Ta2NiIrPt2Zn2 (C222) by HSE → volume 14.6 Å³/atom
Ti5Co2Pd13 (P4/mmm) by r²SCAN (remark: the magnetic order is undecided) → largest atomic magnetic moment 1.66 μ_B, μ0M 0.00 T, abs((N_↑ − N_↓)/(N_↑ + N_↓)) at EF 0.00 %, ferromagnetic stabilization energy relative to the lowest competing magnetic order 0.0 meV per magnetic atom
BiNiO3 (112) (P-1) by r²SCAN+U+rVV10 → VBM depth below vacuum 6.29 eV
NiTcO2 (C2/m) by r²SCAN+U → partial DOS of Ni 3d states at EF per eV and Ni atom 0.19, partial DOS of Tc 4d states at EF per eV and Tc atom 0.46, partial DOS of O 2p states at EF per eV and O atom 0.047
Ca4Bi1.467As0.533O (I4/mmm), configurationally random alloy by HSE → calculated E_gap 1.56 eV
NaHg6In (Cmmm) by r²SCAN → ρλ along the worst axis 18.4 ×10⁻¹⁶ Ω m²
Ni2GaGe3 (C222_1) by r²SCAN → EFG tensor eigenvalue Vzz for Ga -2.08 ×10²¹ V/m², EFG asymmetry parameter η at the Ga site 0.04, abs(CQ) for Ga 8.61 MHz, highest pure quadrupole resonance frequency of gallium 4.31 MHz
FeCoNiGa (I-4m2), Fe_Ga^{×}, calculated in a cell of 32 atoms by r²SCAN → density of electronic states g(E) within roughly 0.4 eV on either side of the Fermi level 0.524 states/eV per atom, spin polarization near the Fermi level -33.99 %, cell spin magnetic moment 39.03 μ_B, maximum spin magnetic moment on a single atom 2.927 μ_B
ScNb2O6 (P42/mnm) by r²SCAN0 → enthalpy of formation -3.19 eV per atom
PdCrIrO6 (P-31c) by HSE → calculated spin-resolved band gap (one channel) 1.80 eV
Ba2B2O5 (P21/c) by HSE → calculated E_gap 5.70 eV
TiCo5S6 (P-31m) by HSE → calculated E_gap 0.00 eV